Calculated properties

Calculations on monoclinic SrCaS<sub>4</sub> in C2/m with TASK yield an orientationally averaged effective hole mass (harmonic average) of 0.574 m_0.
With r2SCAN+D3(BJ), we obtain for orthorhombic Cs<sub>3</sub>KH<sub>4</sub> in Cmmm (remark: doubtful) an orientationally averaged effective hole mass (harmonic average) of 0.744 m_0.